Computed values

Q: What does r²SCAN+rVV10 give for cubic pyrochlore Cd₂Re₂O₇ (111)?
A: The specific surface energy is 1.3 J/m².

Q: What does DFT (PBEsol) give for ZrTiSi (001) (No. 139)?
A: The specific surface energy is 2.0 J/m².

Q: What does DFT (r2SCAN) give for the (110) surface of Ca3Ga2N4 (C2/c) (ending in Ca over N)?
A: The specific surface energy is 1.2 J/m².

Task: estimate the hybrid DFT (HSE06) result for Zr₆N₅ (110) (No. 12) (d_slab = 4.6 Å) (remark: doubtful: it includes the strain energy of another functional's geometry).
Answer: specific surface energy 2.3 J/m²

Task: estimate the DFT (r2SCAN) result for the (210) surface of rock-salt InP (Fm-3m).
Answer: specific surface energy 0.6 J/m²
In the lab, InP (F-43m) shows a surface energy of 0.86 J/m² ((110) face, fracture surface energy).

Task: estimate the r²SCAN+rVV10 result for RbGd₂AgS₄ (130) (No. 63).
Answer: specific surface energy 0.6 J/m²

Q: What does r²SCAN+rVV10 give for KBa₃AgHgBi₂ (011) (No. 25)?
A: The specific surface energy is 0.5 J/m².

Q: What does DFT (r2SCAN) give for K₂UO₄ (001) (No. 139)?
A: The specific surface energy is 0.2 J/m².

Q: What does DFT (r2SCAN) give for ScWC₂ (10-14) (No. 194)?
A: The specific surface energy is 2.3 J/m².

Q: What does DFT (r2SCAN) give for the (112) surface of CoNi3Si8 (I4/mmm) (no spin)?
A: The specific surface energy is 1.3 J/m².

Q: What does r²SCAN+rVV10 give for PbSb₂Te₄ (0001) (No. 166) (terminated by Te over Sb)?
A: The specific surface energy is 0.2 J/m².

Task: estimate the DFT (r2SCAN) result for FeIr₂B (10-10) (No. 194).
Answer: specific surface energy 2.2 J/m²

Q: What does DFT (r2SCAN) give for the (021) surface of OsZn15Sn16As24N8 (P1) (remark: perhaps lowered by a distortion)?
A: The specific surface energy is 0.7 J/m².

Task: estimate the DFT (r2SCAN) result for HoY₇O₁₂ (111) (No. 24).
Answer: specific surface energy 1.1 J/m²

Q: What does DFT (r2SCAN) give for Co₃NiAlSi₃ (11-20) (No. 146) (nonmagnetic calculation)?
A: The specific surface energy is 2.3 J/m².

Task: estimate the r²SCAN+rVV10 result for Ba₃ScRuAsO₄ (001) (No. 129).
Answer: specific surface energy 0.6 J/m²

Task: estimate the DFT (LDA) result for the (110) surface of SrZrPd2 (P4/mmm) (9.6 Å film) (remark: doubtful: it includes the strain energy of another functional's geometry).
Answer: specific surface energy 1.2 J/m²

Q: What does DFT (r2SCAN) give for SrGd₂O₄ (001) (No. 62)?
A: The specific surface energy is 0.9 J/m².

Q: What does r²SCAN+rVV10 give for K₆Bi₂O (112) (No. 38)?
A: The specific surface energy is 0.3 J/m².

Q: What does r²SCAN+U give for Li₂MnSn₃O₈ (10-11) (No. 166)?
A: The specific surface energy is 0.7 J/m².

Task: estimate the DFT (r2SCAN) result for SrY₂Ge₄O₁₂ (211) (No. 125) (remark: perhaps lowered by a distortion).
Answer: specific surface energy 1.3 J/m²

Task: estimate the DFT (r2SCAN) result for BaLaZnRuO₆ (010) (No. 1) (remark: may be polar).
Answer: specific surface energy 1.1 J/m²

Task: estimate the hybrid DFT (HSE06) result for Heusler Zr₂TiAl (110) (d_slab = 9.5 Å) (remark: doubtful: it includes the strain energy of another functional's geometry).
Answer: specific surface energy 1.8 J/m²

Q: What does DFT (r2SCAN) give for Ir₈ZnGa₅As (100) (No. 99)?
A: The specific surface energy is 1.6 J/m².

Task: estimate the DFT (r2SCAN) result for the (102) surface of WO3 (P21/c) (ending in O over O and W).
Answer: specific surface energy 0.5 J/m²

Task: estimate the DFT (r2SCAN) result for the (110) surface of Fe2CoAl (F-43m).
Answer: specific surface energy 2.2 J/m²

Q: What does DFT (r2SCAN) give for the (041) surface of TlCuHfSe3 (Cmcm) (ending in half a plane of HfSe2 over Se)?
A: The specific surface energy is 0.4 J/m².

Task: estimate the DFT (r2SCAN) result for ordered Rb₁.₅Na₀.₅Te (001) (No. 31).
Answer: specific surface energy 0.2 J/m²

Q: What does r²SCAN+rVV10 give for the (20-1) surface of K2Cu3Se3 (C2/m)?
A: The specific surface energy is 0.3 J/m².

Q: What does DFT (r2SCAN) give for ErNi₂B₂ (11-1) (No. 15) (nonmagnetic calculation)?
A: The specific surface energy is 1.9 J/m².

Task: estimate the hybrid DFT (HSE06) result for Hf₂TiNbN₄ (100) (No. 119) (d_slab = 8.8 Å) (remark: doubtful: it includes the strain energy of another functional's geometry).
Answer: specific surface energy 1.5 J/m²

Task: estimate the DFT (r2SCAN) result for LaCo₂H₆ (112) (No. 65).
Answer: specific surface energy 1.1 J/m²